Calculated properties

crystal; symmetry; system; theory; remark; result
Zr3NiAuCuAl3; P3; -; HSE06 hybrid DFT; -; density of states N(E) averaged over approximately EF ± 0.4 eV 0.354 states/eV per atom
Y2TeS; R3m; -; r2SCAN meta-GGA; -; total magnetic moment per atom 0.00 μB per atom
monoclinic Ga2Mg5; C2/c; -; r2SCAN meta-GGA; -; "unscreened free-carrier plasma energy ħω_p 3.84 eV; lowest of the three principal unscreened plasma energies 3.24 eV; ħω of the lowest plasmon 12.27 eV; plasmonic quality factor −ε1/ε2 at 633 nm 0.47; opaque-surface solar absorptance α_sol 28 %; light transmittance τv of a 10 nm layer 12 %"
monoclinic SnBa3P3; P21/c; conduction electrons; HSE06+SOC; -; "maximum PF/τ at 300 K 6.7 ×10¹⁰ W/(m K² s); maximum PF/τ at 600 K 14 ×10¹⁰ W/(m K² s); maximum PF/τ at 900 K 18 ×10¹⁰ W/(m K² s)"
corderoite (Hg3S2Cl2); -; -; r2SCAN and r2SCAN+rVV10; signs depend on the cell's orientation; r41 Pockels coefficient 2.52 pm/V
orthorhombic CoAsS; Pmn21; [010], [001] shear strain component = +2.4%; CHGNet 0.3.0 (machine-learned potential); without LO-TO splitting; highest Γ-point phonon frequency 256 cm-1
InAsS3; Pnma; -; r2SCAN+rVV10; -; cv at 298 K 0.400 J/g·K
W3Al4Ge2; C2; -; r2SCAN meta-GGA; -; "Ge 4p electron count per atom (filled states) 2.8; Ge 4p-band center vs. EF (occupied states) -4.22 eV"
film of hexagonal Ti (10-10) on orthorhombic SrSnO3 (010); -; -; r2SCAN+rVV10; this method failed a lab check: work of separation; work of separation W_sep 5.14 J m⁻²
monoclinic C7H6N4Zn; C2/c; -; r2SCAN+rVV10 and r2SCAN; -; "electron polaron coupling constant α 1.71; electron polaron binding energy 69 meV; electron-polaron mass m_pol 3.0 m_0; hole–LO-phonon Fröhlich coupling αh 3.00; hole polaron stabilization energy 124 meV; hole effective mass including the polaron correction 12 m_0"
rhombohedral CdCs4P2; R-3m; -; r2SCAN+rVV10 shifted to the HSE06 gap; -; "refractive index at 589 nm (E ⊥ c) 2.60; c-axis refractive index at 589 nm 3.23"
orthorhombic PtTiSi; Pnma; -; r2SCAN meta-GGA; -; "Bader volume averaged over Ti sites 10.1 Å³; Bader volume averaged over Pt sites 21.2 Å³; Bader volume averaged over Si sites 12.9 Å³"
tetragonal Rh5NiMn2B2; P4/mbm; -; r2SCAN meta-GGA; -; "Mn 3d partial density of states at the Fermi level per eV per Mn atom 0.15; Ni 3d partial density of states at the Fermi level per eV per Ni atom 1.05; Rh 4d partial density of states at the Fermi level per eV per Rh atom 0.50; B 2p partial density of states at the Fermi level per eV per B atom 0.12"
hexagonal AgBa2LiAs2; P-6m2; -; PET-OMAD-S+D3(BJ) (machine-learned potential); -; ΔEf -0.89 eV atom⁻¹
trigonal Pu2TlRb3O9; P-3m1; -; r2SCAN meta-GGA; -; "closest Pu–O contact distance 1.92 Å; closest Tl–O contact distance 2.58 Å; closest Rb–O contact distance 3.04 Å"
trigonal GaInNiF6; P312; -; r2SCAN+U; -; "valence band effective density of states Nv at 300 K 5.4e+19 cm⁻³; energy separation to the next valence band of the same spin 1.79 eV; energy spacing ΔE between the α- and β-spin valence-band tops 0.09 eV"